Simulation summary

At the hybrid DFT (HSE06) level, the (10-11) surface of Sr3CaRhO6 in R-3c (ending in Sr over O, from the bulk band edges) shows a VBM depth below vacuum of 4.76 eV.
At the DFT (r2SCAN) level, Ti2NbV2B6 in #65 shows a minimum B–B interatomic distance of 1.79 Å, a shortest V–B distance of 2.29 Å, a shortest Ti–B distance of 2.31 Å and a shortest Nb–B distance of 2.39 Å.